formula; space group; method; convex hull distance ΔE_hull [meV per atom]; atomisation energy per atom [eV/atom]; density of states at the Fermi level [per eV per atom]; Sommerfeld constant without mass enhancement [mJ/(mol K²)]; density ρ [g/cm^3]; ΔEf with SOC [eV/atom]
Ni14IrSn; Amm2; r²SCAN; 81; 4.68; 1.11; 41.8; 10.27; 0.044